First-principles data

Q: What does DFT-r2SCAN give for strontium gallium tantalate (I4/m, no. 87)?
A: The unit cell volume (Z = 2) is 245.2 Å³.